First-principles data

HSE06 run on Sn7Fe7F34 (space group C2/m, monoclinic), on the lattice of Fe7Pb7F34 finished: calculated Eg = 1.5 eV
r²SCAN run on Fe0.61Si0.15B0.24 glass (remark: a learned potential made the glass) finished: constant-volume specific heat (harmonic approximation, 100 K) = 0.232 J/(g K), constant-volume specific heat (harmonic approximation, 150 K) = 0.347 J/(g K), constant-volume specific heat (harmonic approximation, 200 K) = 0.422 J/(g K), constant-volume specific heat (harmonic approximation, 250 K) = 0.472 J/(g K), constant-volume specific heat (harmonic approximation, 300 K) = 0.505 J/(g K), constant-volume specific heat (harmonic approximation, 400 K) = 0.545 J/(g K)
r2SCAN+rVV10 run on TaN (100) (Fm-3m) on AlInAs2 (100) (P-4m2) [zincblende (110)] (remark: this method failed a lab check: work of separation) finished: work of separation = 1.58 J/m^2
r2SCAN+rVV10 shifted to the HSE06 gap run on C6H14AgClN2O4 (space group P2_1/m, monoclinic) finished: refractive index extrapolated to infinite wavelength = 1.66, ion-clamped dielectric constant = 2.75, refractive index at 589 nm = 1.67, long-wavelength Δn = 0.015, refractive-index anisotropy at 589 nm = 0.017, Vd = 60
r2SCAN+U run on CrMgSiO5 (space group C2/c, monoclinic) finished: hull distance = 97 meV atom⁻¹, ρ_calc = 3.77 g cm⁻³
AM05 run on RuV2Ti (space group F-43m, cubic) finished: ΔEf = -0.3 eV per atom
r²SCAN run on Y8Si (space group C2/m) finished: ρ_calc = 4.36 g cm⁻³, E_compound − E_competing phases = 49 meV atom⁻¹, cohesive energy = 4.36 eV per atom, Fermi-level density of states = 0.78 per eV per atom
rVV10 run on ScCsS2 (space group P6_3/mmc, hexagonal) finished: lowest q = 0 optical phonon frequency ν_opt (minus sign if imaginary) = 49.61 1/cm
r²SCAN run on InAl3N4 (space group Cm), at 300 K finished: lattice thermal conductivity κL = 85 W/(m K), lattice thermal conductivity κl in the absence of isotopic disorder = 86 W/(m K), polycrystalline lattice thermal conductivity (100 nm grain size) = 30 W/(m K), thermal diffusivity of the lattice = 37 mm²/s, constant-volume heat capacity = 2.33 MJ/(m³ K), heat-capacity-weighted relative anharmonic linewidth (% of phonon frequency) = 0.30
r²SCAN run on Al5Ga7 (space group C2/m, monoclinic) finished: interband ε2 at 3 eV = 3.6, interband ε2 at 5 eV = 0.73
r2SCAN+rVV10 run on InYTe3(0 1 0) slab (space group Cmc2_1, orthorhombic) finished: surface ionization energy = 5.8 eV
PBEsol run on Sr2P2O7 (space group C2/m, monoclinic), +3.38% shear strain between [001] and [010] finished: strain energy per atom = 1.688 meV atom⁻¹, τ_shear = 1.089 GPa